First-principles data

RhZnGe in P4/nmm by r2SCAN -> small-sphere absorption in water over the 400–700 nm range 16 μm²/μm³, small-sphere absorption in water over the 700–1350 nm range 7.0 μm²/μm³